DFT results

RbMgIn$_{2}$Cl$_{5}$ (space group Immm) / r2SCAN+rVV10 shifted to the HSE06 gap / energy at which direct absorption first reaches 1 per micrometre 3.97 eV / calculated E$_{onset}$ − E$_{g}$ 0.03 eV / energy at which direct absorption first reaches 10 per micrometre 4.54 eV / coefficient of direct absorption for 589 nm light 0.00 per μm / theoretical maximum power conversion efficiency of a 0.5 μm thick solar cell from direct absorption 0.0 %
Cu$_{2}$Pt(NH$_{3}$)$_{2}$(CN)$_{6}$ (space group P$\bar{3}$m1) / r2SCAN+rVV10 shifted to the HSE06 gap / energy at which direct absorption first reaches 1 per micrometre 3.85 eV / calculated E$_{onset}$ − E$_{g}$ 0.01 eV / energy at which direct absorption first reaches 10 per micrometre 3.96 eV / coefficient of direct absorption for 589 nm light 0.00 per μm / theoretical maximum power conversion efficiency of a 0.5 μm thick solar cell from direct absorption 0.2 %
CsAtCl2 (space group R-3m) / r2SCAN+rVV10 shifted to the HSE06 gap / energy at which direct absorption first reaches 1 per micrometre 3.39 eV / calculated E$_{onset}$ − E$_{g}$ 0.38 eV / energy at which direct absorption first reaches 10 per micrometre 5.29 eV / coefficient of direct absorption for 589 nm light 0.00 per μm / theoretical maximum power conversion efficiency of a 0.5 μm thick solar cell from direct absorption 1.5 %
Ca2LaTaO6 (space group Pc) / r2SCAN shifted to the HSE06 gap / energy at which direct absorption first reaches 1 per micrometre 5.99 eV / calculated E$_{onset}$ − E$_{g}$ 0.23 eV / energy at which direct absorption first reaches 10 per micrometre 6.17 eV / coefficient of direct absorption for 589 nm light 0.00 per μm / theoretical maximum power conversion efficiency of a 0.5 μm thick solar cell from direct absorption 0.0 %
BaB$_{2}$TeO$_{6}$ (space group R$\bar{3}$) / r2SCAN shifted to the HSE06 gap / energy at which direct absorption first reaches 1 per micrometre 3.83 eV / calculated E$_{onset}$ − E$_{g}$ 0.00 eV / energy at which direct absorption first reaches 10 per micrometre 4.00 eV / coefficient of direct absorption for 589 nm light 0.00 per μm / theoretical maximum power conversion efficiency of a 0.5 μm thick solar cell from direct absorption 0.2 %
La$_{2}$CdGeO$_{6}$ (space group R$\bar{3}$) / r2SCAN shifted to the HSE06 gap / energy at which direct absorption first reaches 1 per micrometre 5.08 eV / calculated E$_{onset}$ − E$_{g}$ 0.33 eV / energy at which direct absorption first reaches 10 per micrometre 5.54 eV / coefficient of direct absorption for 589 nm light 0.00 per μm / theoretical maximum power conversion efficiency of a 0.5 μm thick solar cell from direct absorption 0.0 %
SrFe$_{2}$O$_{4}$ (space group P2$_{1}$/c) / r2SCAN+U shifted to the HSE06 gap / energy at which direct absorption first reaches 1 per micrometre 4.53 eV / calculated E$_{onset}$ − E$_{g}$ 0.02 eV / energy at which direct absorption first reaches 10 per micrometre 4.65 eV / coefficient of direct absorption for 589 nm light 0.00 per μm / theoretical maximum power conversion efficiency of a 0.5 μm thick solar cell from direct absorption 0.0 %
Cs$_{2}$NaMnF$_{6}$ (space group C2/m) / r2SCAN+U shifted to the HSE06 gap / energy at which direct absorption first reaches 1 per micrometre 5.45 eV / calculated E$_{onset}$ − E$_{g}$ 1.97 eV / energy at which direct absorption first reaches 10 per micrometre 6.88 eV / coefficient of direct absorption for 589 nm light 0.00 per μm / theoretical maximum power conversion efficiency of a 0.5 μm thick solar cell from direct absorption 0.2 %
SiS$_{2}$ (space group C2) / r2SCAN+rVV10 shifted to the HSE06 gap / energy at which direct absorption first reaches 1 per micrometre 3.98 eV / calculated E$_{onset}$ − E$_{g}$ 0.28 eV / energy at which direct absorption first reaches 10 per micrometre 4.37 eV / coefficient of direct absorption for 589 nm light 0.00 per μm / theoretical maximum power conversion efficiency of a 0.5 μm thick solar cell from direct absorption 0.0 %
α-PbO2-type MgH$_{2}$ / r2SCAN shifted to the HSE06 gap / energy at which direct absorption first reaches 1 per micrometre 5.48 eV / calculated E$_{onset}$ − E$_{g}$ 0.75 eV / energy at which direct absorption first reaches 10 per micrometre 5.93 eV / coefficient of direct absorption for 589 nm light 0.00 per μm / theoretical maximum power conversion efficiency of a 0.5 μm thick solar cell from direct absorption 0.0 %
Bi25FeO39 (space group R3) / r2SCAN+U shifted to the HSE06 gap / energy at which direct absorption first reaches 1 per micrometre 3.65 eV / calculated E$_{onset}$ − E$_{g}$ 0.33 eV / energy at which direct absorption first reaches 10 per micrometre 3.95 eV / coefficient of direct absorption for 589 nm light 0.00 per μm / theoretical maximum power conversion efficiency of a 0.5 μm thick solar cell from direct absorption 0.9 %
UO$_{2}$(SeO$_{3}$) (space group P2$_{1}$/m) / r2SCAN+rVV10 shifted to the HSE06 gap / energy at which direct absorption first reaches 1 per micrometre 4.34 eV / calculated E$_{onset}$ − E$_{g}$ 0.21 eV / energy at which direct absorption first reaches 10 per micrometre 4.56 eV / coefficient of direct absorption for 589 nm light 0.00 per μm / theoretical maximum power conversion efficiency of a 0.5 μm thick solar cell from direct absorption 0.0 %
RbAgPb$_{2}$Br$_{6}$ (space group R3) / r2SCAN+rVV10 shifted to the HSE06 gap / energy at which direct absorption first reaches 1 per micrometre 3.46 eV / calculated E$_{onset}$ − E$_{g}$ 0.12 eV / energy at which direct absorption first reaches 10 per micrometre 3.68 eV / coefficient of direct absorption for 589 nm light 0.00 per μm / theoretical maximum power conversion efficiency of a 0.5 μm thick solar cell from direct absorption 1.4 %
Ba$_{4}$Pd$_{3}$ThO$_{12}$ (space group R$\bar{3}$m) / r2SCAN shifted to the HSE06 gap / energy at which direct absorption first reaches 1 per micrometre 3.68 eV / calculated E$_{onset}$ − E$_{g}$ 0.14 eV / energy at which direct absorption first reaches 10 per micrometre 3.82 eV / coefficient of direct absorption for 589 nm light 0.00 per μm / theoretical maximum power conversion efficiency of a 0.5 μm thick solar cell from direct absorption 0.6 %
PbMn$_{2}$Br$_{6}$ (space group C2/m) / r2SCAN+U+rVV10 shifted to the HSE06 gap / energy at which direct absorption first reaches 1 per micrometre 4.25 eV / calculated E$_{onset}$ − E$_{g}$ 0.53 eV / energy at which direct absorption first reaches 10 per micrometre 4.60 eV / coefficient of direct absorption for 589 nm light 0.00 per μm / theoretical maximum power conversion efficiency of a 0.5 μm thick solar cell from direct absorption 0.0 %
PbB$_{5}$O$_{7}$F$_{3}$ (space group Cmc2$_{1}$) / r2SCAN shifted to the HSE06 gap / energy at which direct absorption first reaches 1 per micrometre 7.37 eV / calculated E$_{onset}$ − E$_{g}$ 0.19 eV / energy at which direct absorption first reaches 10 per micrometre 7.39 eV / coefficient of direct absorption for 589 nm light 0.00 per μm / theoretical maximum power conversion efficiency of a 0.5 μm thick solar cell from direct absorption 0.0 %
Tl$_{2}$(HF$_{2}$)$_{2}$F (space group P$\bar{1}$) / r2SCAN shifted to the HSE06 gap / energy at which direct absorption first reaches 1 per micrometre 3.80 eV / calculated E$_{onset}$ − E$_{g}$ 0.26 eV / energy at which direct absorption first reaches 10 per micrometre 3.81 eV / coefficient of direct absorption for 589 nm light 0.00 per μm / theoretical maximum power conversion efficiency of a 0.5 μm thick solar cell from direct absorption 0.2 %
BaGa2GeSe6 (space group P1) / r2SCAN+rVV10 shifted to the HSE06 gap / energy at which direct absorption first reaches 1 per micrometre 2.94 eV / calculated E$_{onset}$ − E$_{g}$ 0.16 eV / energy at which direct absorption first reaches 10 per micrometre 3.11 eV / coefficient of direct absorption for 589 nm light 0.00 per μm / theoretical maximum power conversion efficiency of a 0.5 μm thick solar cell from direct absorption 5.1 %
Rb$_{2}$HfBr$_{4}$F$_{2}$ (space group C2/m) / r2SCAN+rVV10 shifted to the HSE06 gap / energy at which direct absorption first reaches 1 per micrometre 4.83 eV / calculated E$_{onset}$ − E$_{g}$ 0.40 eV / energy at which direct absorption first reaches 10 per micrometre 4.96 eV / coefficient of direct absorption for 589 nm light 0.00 per μm / theoretical maximum power conversion efficiency of a 0.5 μm thick solar cell from direct absorption 0.0 %
SrCuF$_{4}$ (space group I4$_{1}$/a) / r2SCAN shifted to the HSE06 gap / energy at which direct absorption first reaches 1 per micrometre 5.36 eV / calculated E$_{onset}$ − E$_{g}$ 0.00 eV / energy at which direct absorption first reaches 10 per micrometre 5.42 eV / coefficient of direct absorption for 589 nm light 0.00 per μm / theoretical maximum power conversion efficiency of a 0.5 μm thick solar cell from direct absorption 0.0 %
Rb3MnF5 (space group I4/mcm) / r2SCAN+U shifted to the HSE06 gap / energy at which direct absorption first reaches 1 per micrometre 6.12 eV / calculated E$_{onset}$ − E$_{g}$ 0.82 eV / energy at which direct absorption first reaches 10 per micrometre 8.64 eV / coefficient of direct absorption for 589 nm light 0.00 per μm / theoretical maximum power conversion efficiency of a 0.5 μm thick solar cell from direct absorption 0.0 %
Cs$_{2}$Cu$_{3}$HfF$_{12}$ (space group R$\bar{3}$m) / r2SCAN shifted to the HSE06 gap / energy at which direct absorption first reaches 1 per micrometre 5.02 eV / calculated E$_{onset}$ − E$_{g}$ 0.29 eV / energy at which direct absorption first reaches 10 per micrometre 5.75 eV / coefficient of direct absorption for 589 nm light 0.00 per μm / theoretical maximum power conversion efficiency of a 0.5 μm thick solar cell from direct absorption 0.0 %
CsRbGeS$_{3}$ (space group C2/m) / r2SCAN+rVV10 shifted to the HSE06 gap / energy at which direct absorption first reaches 1 per micrometre 3.79 eV / calculated E$_{onset}$ − E$_{g}$ 0.35 eV / energy at which direct absorption first reaches 10 per micrometre 4.33 eV / coefficient of direct absorption for 589 nm light 0.00 per μm / theoretical maximum power conversion efficiency of a 0.5 μm thick solar cell from direct absorption 0.3 %
RbTmS$_{2}$ (space group R$\bar{3}$m) / r2SCAN+rVV10 shifted to the HSE06 gap (remark: 4f levels left out) / energy at which direct absorption first reaches 1 per micrometre 4.07 eV / calculated E$_{onset}$ − E$_{g}$ 0.83 eV / energy at which direct absorption first reaches 10 per micrometre 4.10 eV / coefficient of direct absorption for 589 nm light 0.00 per μm / theoretical maximum power conversion efficiency of a 0.5 μm thick solar cell from direct absorption 0.0 %